DFT results

Compound, Space group, Theory, Remark, Magnetic moment per formula unit [μB]
Cu2IrO5, C2/c, r²SCAN, -, 0.00
CoSnF6, R-3, HSEsol, other calculations of this phase find no net moment, 3.00
barium iron tantalate, P4/mmm, revPBE, not the ground state, 4.22
Tl3Zn2F7, I4/mmm, r²SCAN, -, 0.00
spinel zinc chromite, -, B3LYP, in its own antiferromagnetic order, 0.00
CsTiSe2, C2/c, r²SCAN, other calculations of this phase find no net moment, 1.0
LiMgSi, P-62m, r²SCAN, -, 0.00
manganese dihydrogen diphosphate, C2/c, r2SCAN+U, -, 0.00
delafossite CuCoO2, R-3m, HSE06, -, 0.00
CuIn2SnO6, P-6m2, r²SCAN, another spin order may be lower, 1.18
SrAgP, P63/mmc, HSE06, -, 0.00
thallium gallium diselenide, C2/c, r2SCAN+rVV10, -, 0.00
FeGaAl, Pmmm, r²SCAN, -, 0.00
Mg3Mo2O7, Cc, r2SCAN+U, the magnetic order is undecided, 4.00
RuCoH3, Cmcm, revPBE, another spin order may be lower, 2.2
Fe2CuGe, P4/mmm, r²SCAN, the magnetic order is undecided, 0.00